Mo3Zn2N in P4132
functional: r²SCAN
field gradient Vzz (Mo): 8.88 ×10²¹ V/m²
field gradient's asymmetry (Mo): 0.46
quadrupole coupling size (Mo): 4.72 MHz
highest NQR line (Mo): 1.37 MHz
field gradient Vzz (Zn): -2.20 ×10²¹ V/m²
field gradient's asymmetry (Zn): 0.00